| Formula | Space group | Functional | Small-sphere absorption in water over the 400–700 nm range [μm²/μm³] | Small-sphere absorption in water over the 700–1350 nm range [μm²/μm³] |
|---|---|---|---|---|
| Ba2PdGe | Amm2 | r²SCAN | 18 | 5.9 |
| Au2Pd5Sc | Pbam, orthorhombic | r²SCAN | 15 | 4.1 |
| rock-salt cadmium telluride | Fm-3m, cubic | r²SCAN+rVV10 | 4.6 | 1.1 |
| PdAg2K3Cl9 | P-3m1, trigonal | r²SCAN+rVV10 | 35 | 20 |